Calculations on MnZr(BO$_3$)$_2$ in R$\bar{3}$ with r2SCAN+U yield a V$_{zz}$(Mn) of -1.35 ×10²¹ V/m², a Mn-site field-gradient asymmetry parameter of 0.00, a magnitude of the Mn quadrupole coupling constant of 10.8 MHz, a highest pure quadrupole resonance frequency of manganese of 3.24 MHz, a V$_{zz}$(Zr) of -4.66 ×10²¹ V/m² and a Zr-site field-gradient asymmetry parameter of 0.00.
With DFT-r2SCAN, we obtain for Sc$_2$NbZn in P4/mmm (-1.2% (100) biaxial strain) a lowest optical phonon frequency at Γ (imaginary shown as negative) of 128.0 cm-1.
Calculations on CsK$_2$Au$_3$As$_2$ in R$\bar{3}$m with r2SCAN + SOC yield an energy separation of the spin-split valence bands of 0.00 meV, a VB spin-splitting coefficient α of 0.00 eV Å, a CB spin splitting of 0.00 meV and a CB spin-splitting coefficient α of 0.00 eV Å.
With DFT-r2SCAN, we obtain for La$_2$RhAg in P2$_1$/m a mean Bader atomic volume of lanthanum of 24.4 Å3, a mean Bader atomic volume of rhodium of 27.9 Å3 and a mean Bader atomic volume of silver of 29.9 Å3.
Calculations on MoPt$_2$ in Cmcm with DFT-r2SCAN yield a DOS at the Fermi level of 0.46 per eV per atom.
With HSE06+D3(BJ), we obtain for C$_2$I$_4$O$_2$Pt$_2$ in C2/c (at p = 1 GPa) (remark: doubtful) a reciprocal of the direction-averaged inverse hole effective mass of 1.590 m0.
Calculations on Cs2Np2VSe6 in C2/m with r2SCAN+rVV10 yield a minimum vanadium–selenium bond distance d$_{min}$ of 2.69 Å, a minimum neptunium–selenium bond distance d$_{min}$ of 2.83 Å and a minimum cesium–selenium bond distance d$_{min}$ of 3.56 Å.
Calculations on Sr$_2$AuZnN in P2$_1$/m with DFT-r2SCAN yield a DOS at the Fermi level of 0.36 per eV per atom.
Calculations on the (001) facet of B-vanadium pentoxide in C2/c (O termination above O) with DFT-r2SCAN yield a mean tensile surface stress (τ$_{11}$ + τ$_{22}$)/2 of 2.1 N/m.
With DFT-PBEsol, we obtain for Hg$_3$BeSTe$_3$ in R3m a bulk elastic modulus of 48 GPa.
With rSCAN, we obtain for Pt$_5$SSe$_8$Te in P3m1 (remark: doubtful: it includes the strain energy of another functional's geometry) an E$_{form}$ of -0.4 eV/atom.
Calculations on Mg$_4$NiPt$_2$ in R$\bar{3}$m with DFT-r2SCAN yield a L* of 81, an a* coordinate in CIELAB color space of 3, a CIE b* of -2 and a chroma in the CIE L*a*b* colour space of 4.